DFT results

PBEsol, harmonic, at constant volume gives CsIn4As2 [I4/mmm] (element: Cs) a constant-volume heat capacity at 298 K (PBEsol, harmonic approximation) of 170.1 J/(mol K). PBEsol, harmonic, at constant volume gives tetragonal Sm₂InGe₂ [P4/mbm, No. 127] a constant-volume heat capacity at 298 K (PBEsol, harmonic approximation) of 121.0 J/(mol K). PBEsol, harmonic, at constant volume gives tolovkite (IrSbS) a constant-volume heat capacity at 298 K (PBEsol, harmonic approximation) of 67.8 J/(mol K). PBEsol, harmonic, at constant volume gives orthorhombic B₂SO₆ [Ibam, No. 72] a constant-volume heat capacity at 298 K (PBEsol, harmonic approximation) of 122.4 J/(mol K). PBEsol, harmonic, at constant volume gives tetragonal NaRhGe [P4/nmm, No. 129] (element: Rh) a constant-volume heat capacity at 298 K (PBEsol, harmonic approximation) of 70.5 J/(mol K). PBEsol, harmonic, at constant volume predicts that hexagonal SmCd₂ [P6/mmm, No. 191] has a constant-volume heat capacity at 298 K (PBEsol, harmonic approximation) of 73.5 J/(mol K). PBEsol, harmonic, at constant volume predicts that KBBF (KBe₂(BO₃)F₂) [R32, No. 155] has a constant-volume heat capacity at 298 K (PBEsol, harmonic approximation) of 141.3 J/(mol K). PBEsol, harmonic, at constant volume predicts that tetragonal ScNiAl₅ [P4/mmm, No. 123] has a constant-volume heat capacity at 298 K (PBEsol, harmonic approximation) of 154.0 J/(mol K). PBEsol, harmonic, at constant volume predicts that rhombohedral PbMgO₃ [R3c, No. 161] (element: Pb) has a constant-volume heat capacity at 298 K (PBEsol, harmonic approximation) of 99.5 J/(mol K). PBEsol, harmonic, at constant volume predicts that cubic HfAuGa [F4̄3m, No. 216] (element: Au) has a constant-volume heat capacity at 298 K (PBEsol, harmonic approximation) of 72.0 J/(mol K). PBEsol, harmonic, at constant volume predicts that dolomite-type BaTi(BO₃)₂ has a constant-volume heat capacity at 298 K (PBEsol, harmonic approximation) of 163 J/(mol K). PBEsol, harmonic, at constant volume gives orthorhombic K₂Pd₃Se₄ [Fmmm, No. 69] a constant-volume heat capacity at 298 K (PBEsol, harmonic approximation) of 215.1 J/(mol K). PBEsol, harmonic, at constant volume gives tetragonal BaRe₂P₂ [I4/mmm, No. 139] a constant-volume heat capacity at 298 K (PBEsol, harmonic approximation) of 113.0 J/(mol K). PBEsol, harmonic, at constant volume predicts that tetragonal NdPd₂Ag₅ [I4/mmm, No. 139] has a constant-volume heat capacity at 298 K (PBEsol, harmonic approximation) of 194.4 J/(mol K). PBEsol, harmonic, at constant volume gives hexagonal ThIrSn [P6̄2m, No. 189] (element: Sn) a constant-volume heat capacity at 298 K (PBEsol, harmonic approximation) of 72.9 J/(mol K). PBEsol, harmonic, at constant volume gives hexagonal PrPd₂H₂ [P6/mmm, No. 191] a constant-volume heat capacity at 298 K (PBEsol, harmonic approximation) of 90.5 J/(mol K).